Simulation summary

Fe$_{3}$NiB metallic glass | DFT-r2SCAN (remark: a learned potential made the glass) | S$_{vib}$(300 K) 3.07 k_B per atom | phonon zero-point energy 48.3 meV per atom
cobalt-iron-boron metallic glass (50 at.% Co, 39 at.% Fe and 11 at.% B) | DFT-r2SCAN (remark: a learned potential made the glass) | S$_{vib}$(300 K) 3.26 k_B per atom | phonon zero-point energy 43.2 meV per atom
amorphous In82Si18 oxide | r2SCAN+rVV10 (remark: a learned potential made the glass) | S$_{vib}$(300 K) 2.53 k_B per atom | phonon zero-point energy 68.7 meV per atom
iron-boron-carbon metallic glass (81 at.% Fe, 10 at.% B and 9 at.% C) | DFT-r2SCAN (remark: a learned potential made the glass) | S$_{vib}$(300 K) 2.98 k_B per atom | phonon zero-point energy 48.5 meV per atom
amorphous Si50Se50 | r2SCAN+rVV10 (remark: a learned potential made the glass) | S$_{vib}$(300 K) 3.67 k_B per atom | phonon zero-point energy 44.3 meV per atom
amorphous antimony-selenium-sulfur (19 at.% Sb, 47 at.% Se and 34 at.% S) | r2SCAN+rVV10 (remark: a learned potential made the glass) | S$_{vib}$(300 K) 4.88 k_B per atom | phonon zero-point energy 28.9 meV per atom
a-Al-Si-Hf-La-O (cation ratio Al:Si:Hf:La = 50:20:18:12) | r2SCAN+rVV10 (remark: a learned potential made the glass) | S$_{vib}$(300 K) 1.94 k_B per atom | phonon zero-point energy 84.9 meV per atom
amorphous Sn73In27 oxide | r2SCAN+rVV10 (remark: a learned potential made the glass) | S$_{vib}$(300 K) 2.44 k_B per atom | phonon zero-point energy 66.9 meV per atom
amorphous indium-germanium-arsenic-tellurium (8 at.% In, 9 at.% Ge, 10 at.% As and 73 at.% Te) | r2SCAN+rVV10 (remark: a learned potential made the glass) | S$_{vib}$(300 K) 5.89 k_B per atom | phonon zero-point energy 18.8 meV per atom
a-In-Zn-Zr-O (cation ratio In:Zn:Zr = 40:37:23) | r2SCAN+rVV10 (remark: a learned potential made the glass) | S$_{vib}$(300 K) 2.68 k_B per atom | phonon zero-point energy 60.5 meV per atom
a-Al-Sr-Si-O (cation ratio Al:Sr:Si = 59:31:10) | r2SCAN+rVV10 (remark: a learned potential made the glass) | S$_{vib}$(300 K) 2.14 k_B per atom | phonon zero-point energy 81.4 meV per atom
amorphous W40Pb36Te24 oxide | r2SCAN+rVV10 (remark: a learned potential made the glass) | S$_{vib}$(300 K) 3.16 k_B per atom | phonon zero-point energy 63.0 meV per atom